| Compound | Space group | Method | Frequency of the lowest Γ-point optical mode (negative values denote imaginary frequencies) [cm^-1] |
|---|---|---|---|
| Mo₂SSeTe₂ | P3m1, #156 | rVV10 | 24.96 |